HSE06 predicts that the Mg_Ga–B_Ga pair in GaN (gallium nitride) has a transition level above valence band (0/-1) of 0.59 eV and a transition level below conduction band (0/-1) of 2.61 eV.

r²SCAN gives BaCu4As2 (No. 65) a bulk modulus of 69 GPa.

the study of a defect in HSE06 (on r²SCAN's structures) predicts that Mg_Li in LiF (lithium fluoride) (No. 194) has a defect's donor level by HSE06, below the conduction-band bottom of 1.25 eV, a defect's acceptor level by HSE06, above the valence-band top of 10.27 eV and a defect's deepest level by HSE06, from the nearer band edge of 1.25 eV.

PBEsol gives BaBi2S4 (Cmcm) (on the lattice of SrBi2S4) (remark: doubtful) an extinction coefficient at 589 nm of 0.864.

r²SCAN gives YScAs2 (No. 166) a unscreened plasma energy of free electrons of 2.22 eV, a lowest plasmon of 16.62 eV, a sunlight absorbed by an opaque piece of 60 %, a daylight through a 10 nm film of 35 %, a width of hyperbolic range of 0.00 eV and a mean interband ε2 from 800 to 2500 nm of 6.8.

r²SCAN predicts that Au8InSi2 (C2/m) has a formation energy of 0.0 eV/atom.

r²SCAN predicts that Y3Cu2Ge4 (C2/m) has a net magnetic moment of 0.0 μB/atom.

r²SCAN+rVV10 predicts that CsNaSb (No. 12) has a net magnetic moment of 0.0 μB/atom.

r²SCAN predicts that YAu2Zn2 (I4/mmm) has a nearest neighbours (Au–Zn) of 2.64 Å and a nearest neighbours (Y–Au) of 3.08 Å.

r²SCAN+rVV10 predicts that I-42d ZnSiAs2(101) on I-42d CuAlSe2(101), fit 2 has a work of separation of 0.79 J/m², a shortest distance across of 2.40 Å and an interface dipole of 0.17 eV.

MACE-MPA-0 (machine-learned potential) gives LaSc2NSe2 (No. 164) a bulk modulus of 90 GPa.

PBEsol predicts that KLiNb2Se6 (No. 146) (remark: doubtful) has a mean electronic relative permittivity of 11.70 and a long-wavelength refractive index (mean over directions) of 3.420.

HSE06 gives F_i in Pr5Si2O8(SeO3)3F (No. 2) (remark: 4f levels left out) a transition level above valence band (+1/-1) of 1.68 eV and a transition level below conduction band (+1/-1) of 3.91 eV.

r²SCAN predicts that BaIn4 (No. 12) has a states at the Fermi level of 0.29 per eV per atom.

HSE06 gives L10 NbIr a density of states within about 0.4 eV of the Fermi level of 0.691 states/eV per atom.

r²SCAN+rVV10 gives C2/c BiO2(100) on P63mc ZnO(11-20) a work of separation of 1.00 J/m², a shortest distance across of 2.06 Å and an interface dipole of -1.52 eV.

r²SCAN predicts that RuIrGaGe (No. 216) has an interband ε2 (3 eV) of 16 and an interband ε2 (5 eV) of 8.7.

r²SCAN gives NbP4O12 (No. 15) a largest spin moment within a sphere of 0.48 μB, a mean spin splitting in the top 1 eV of filled states of 0.003 eV and a mean spin splitting in the bottom 1 eV of empty states of 0.014 eV.

HSE06 predicts that Cs2SrZn2S4 (No. 12) has a calculated least direct gap of 3.49 eV and a calculated band gap with spin-orbit coupling of 3.48 eV.

HSE06 gives ferroelectric potassium dihydrogen arsenate a calculated band gap of 6.1 eV.

r²SCAN+U predicts that BaYMn2O5 (No. 123) has a bulk modulus of 137 GPa.

r²SCAN gives LaAuIn3 (No. 107) a resistivity times mean free path along worst axis of 53.1 ×10⁻¹⁶ Ω m².

HSE06 gives As2Te2S(0001) (No. 166) (Te-terminated, with As beneath, from the bulk band edges) a surface ionization energy of 5.0 eV.

r²SCAN gives FrTmO2 (No. 194) a volume of 19 Å³/atom.